Computed values

Within optB86b-vdW, NiRu$_{2}$Cu$_{2}$Al$_{5}$ (space group No. 8) is found to have a density of states within about 0.4 eV of the Fermi energy of 0.474 states/eV per atom. Within PBEsol, ilmenite lithium niobate (uniaxially strained by +2.25% along [1-100]) (remark: doubtful) is found to have an orientationally averaged effective hole mass (harmonic average) of 1.760 m_e. Within r²SCAN, the (101) surface of TmVO4 (space group I41/amd) (ending in Tm over 2 O) is found to have a specific surface energy of 1.10 J m-2. C5H4CuO4 (space group P41212) was studied in r²SCAN+rVV10, where its ratio of bulk modulus to shear modulus equals 1.44, its v$_{l}$ equals 3.88 km s⁻¹, its transverse elastic wave velocity v$_{t}$ equals 2.33 km s⁻¹, its average elastic wave velocity v$_{m}$ equals 2.58 km s⁻¹, its Debye temperature (Θ$_{D}$) equals 365 K and its minimum lattice thermal conductivity κ$_{min}$ equals 1.1 W/(m·K). Within r²SCAN+U, Y3MnO6 (space group P-1) is found to have an atomic volume of 13.1 Å3/atom. Within r²SCAN+rVV10, MnAl$_{2}$Te$_{4}$ (space group No. 111) is found to have a ΔE to next VB (same spin) of 0.00 eV. Interstitial Te in HgCd7Te8 (space group F-43m) was studied in r²SCAN+rVV10 with HSE06 band edges, where its E$_{ZPL}$ (electron capture, initial charge +1) equals 0.97 eV, its relaxation energy for electron capture in charge state +1 equals 0.15 eV, its average phonon energy for electron capture in charge state +1 equals 14 meV, its lower bound on the HR factor for electron capture at charge +1 equals 11.4, its classical CC-diagram barrier to nonradiative electron trapping by a defect of charge +1 equals 1.08 eV and its E$_{em}$ (radiative e⁻ capture, initial charge +1) equals 0.82 eV. Within HSE06, F-43m InAs(110) on P-4m2 InGaAs2(112) [zincblende (110)], fit 2 (remark: not checked against measurements) is found to have a VBO (InAs − InGaAs$_{2}$) of -0.02 eV and a CBO (InAs − InGaAs$_{2}$) of -0.32 eV. LaPtAl$_{2}$ (space group No. 11) (at the lattice parameters of LaPtSn$_{2}$) was studied in WC, where its density of states within about 0.2 eV of the Fermi energy equals 0.853 states/eV per atom. Ni$_{4}$CuAgAl$_{6}$ (space group No. 12) was studied in LDA, where its calculated energy gap equals 0.00 eV. LaGaGe (space group No. 156) was studied in r²SCAN (remark: metallic, and in good metals electrons carry most of the heat), where its ratio of bulk modulus to shear modulus equals 1.40, its v$_{l}$ equals 4.56 km s⁻¹, its transverse elastic wave velocity v$_{t}$ equals 2.76 km s⁻¹, its average elastic wave velocity v$_{m}$ equals 3.05 km s⁻¹, its Debye temperature (Θ$_{D}$) equals 316 K and its minimum lattice thermal conductivity κ$_{min}$ equals 0.68 W/(m·K). scandium(III) telluride (Sc$_{2}$Te$_{3}$) (space group No. 167) was studied in HSE06, where its calculated smallest direct band-gap energy E$_{g}$,dir equals 1.10 eV, its calculated band gap in the presence of spin-orbit coupling equals 0.70 eV and its calculated direct band gap with SOC equals 0.82 eV. cubic PtAl(111) on a trigonal SrMg$_{2}$Sb$_{2}$(0001) substrate was studied in r²SCAN+rVV10 with HSE06 band edges (remark: this method failed a lab check: a barrier's change between two metals on one substrate), where its Schottky barrier to the conduction band equals 0.55 eV and its Schottky barrier to the valence band equals 0.74 eV. Na$_{2}$Ce$_{2}$Br$_{7}$ (space group No. 44) was studied in r²SCAN+U shifted to the HSE06 gap, where its calculated optical absorption onset relative to E$_{g}$ equals 0.36 eV, its direct absorption onset at α = 10 μm⁻¹ equals 1.19 eV and its ideal solar cell efficiency η (thickness L = 0.5 μm, direct absorption) equals 17.0 %. BaSrAuGeSi$_{2}$ (space group No. 69) was studied in r²SCAN, where its DOS at E$_{F}$ equals 0.13 per eV per atom. Within HSE06, a neutral In-on-Ir antisite defect (In$_{\mathrm{Ir}}$) in Mg$_{3}$Ir$_{2}$RhIn$_{3}$ (space group No. 189) (supercell size: 27 atoms, reference: pure elements) (remark: doubtful: it includes the strain energy of another functional's geometry) is found to have a formation energy E$_{f}$ of 0.89 eV. Rb2TlTaS4 (space group I-4) was studied in r²SCAN+rVV10 shifted to the HSE06 gap, where its long-wavelength refractive index equals 2.14, its high-frequency dielectric constant equals 4.57, its refractive index at 589 nm equals 2.29, its optical birefringence (λ → ∞) equals 0.132, its birefringence Δn at 589 nm equals 0.152 and its direct absorption onset at α = 1 μm⁻¹ equals 2.78 eV. SrCaNI (space group No. 160) (at the lattice parameters of SrCaNBr) was studied in HSE06, where its calculated energy gap equals 2.95 eV. Experimentally, SnS2 (2H, P-3m1) has a band gap of 2.2 eV (indirect). Experimentally, SnS2 (CdI2 type (C6), P-3m1) has a smallest direct gap of 2.88 eV (direct transition, optical absorption). Experimentally, SnS2 (P-3m1) has a density of 4.5 g/cm³ (288 to 298 K). Within HSE06+D3, tin disulfide (SnS$_{2}$) (space group No. 166) is found to have a calculated smallest direct band-gap energy E$_{g}$,dir of 2.52 eV, a calculated band gap in the presence of spin-orbit coupling of 2.16 eV, a mass per unit volume of 4.65 g/cm³ and a signed distance to the hull of all other phases (positive above) of -81 meV/atom. Within r²SCAN, FeGa$_{2}$Sn (space group No. 8) is found to have a highest magnetic moment on any atom of 2.77 μB, a saturation magnetisation μ_0M_s of 0.36 T and a spin polarization ratio at the Fermi energy (absolute value) of 13 %. LaMg11Ni (space group C2/m) was studied in r²SCAN, where its interband contribution to ε$_{2}$ at 3 eV equals 10 and its interband contribution to ε$_{2}$ at 5 eV equals 1.9. Within HSE06, the (001) surface plane of Cu$_{3}$ZnAl$_{2}$ (space group No. 74) (film thickness 18.8 Å) (remark: doubtful: it includes the strain energy of another functional's geometry) is found to have a specific surface energy of 0.97 J m-2. Within r²SCAN, BaS2 (space group C2/c) is found to have a K$_{0}$ of 38 GPa. MgTiTeO$_{6}$ (space group No. 163) was studied in r²SCAN, where its absolute value of the nuclear quadrupole coupling constant of titanium equals 16.7 MHz, its maximum titanium nuclear quadrupole resonance (NQR) frequency equals 3.59 MHz, its electric field gradient (EFG) V$_{zz}$ at tellurium nuclei equals 2.09 ×10²¹ V/m², its asymmetry parameter η of the Te EFG tensor equals 0.00, its electric field gradient (EFG) V$_{zz}$ at oxygen nuclei equals 9.53 ×10²¹ V/m² and its asymmetry parameter η of the O EFG tensor equals 0.51. tetragonal ZrO$_{2}$(001) on a cubic SrTiO$_{3}$(100) substrate was studied in r²SCAN+rVV10, where its work of separation equals 1.41 J m-2, its minimum atom–atom distance between film and substrate equals 1.93 angstrom and its interface dipole Δ equals 0.771 eV. Within HSE06@PBE, KLaHf$_{2}$O$_{6}$ (space group No. 38) is found to have a calculated E$_{g}$ (direct) of 5.681 eV. Within HSE06, ErH3 (space group P-3c1) is found to have an intrinsic thermopower at 300 K of 33 μV K⁻¹, an intrinsic thermopower at 600 K of 23 μV K⁻¹ and an intrinsic thermopower at 900 K of 20 μV K⁻¹. Within HSE06, ScRuIrSi (space group No. 216) is found to have a calculated energy gap of 0.35 eV. Nd$_{2}$MoO$_{4}$(SeO$_{3}$)$_{2}$ (space group No. 2) (T = 300 K) was studied in r²SCAN, where its lattice thermal conductivity κ$_{L}$ equals 2.6 W/(m·K), its κ$_{L}$ (isotopically pure) equals 2.6 W/(m·K), its κ$_{L}$ at 100 nm grain size equals 1.9 W/(m·K), its phononic thermal diffusivity equals 1.2 mm²/s, its isochoric heat capacity per unit volume equals 2.17 MJ/(m³ K) and its anharmonic phonon line width in % of frequency (heat-capacity-weighted average) equals 2.1. Within r²SCAN+U, NiFeTa$_{4}$O$_{12}$ (space group No. 65) (T = 300 K) is found to have an a-axis lattice thermal conductivity of 6.2 W/(m·K), a b-direction phonon thermal conductivity k$_{ph}$ of 6.5 W/(m·K) and a phonon thermal conductivity parallel to c of 5.7 W/(m·K). Within PET-OMat-S (machine-learned potential), Y$_{3}$PdZn$_{3}$Ge$_{2}$ (space group No. 189) is found to have a K$_{0}$ of 79 GPa. Within r²SCAN, YMgGa$_{3}$ (space group No. 119) is found to have an interband contribution to ε$_{2}$ at 3 eV of 21 and an interband contribution to ε$_{2}$ at 5 eV of 6.3.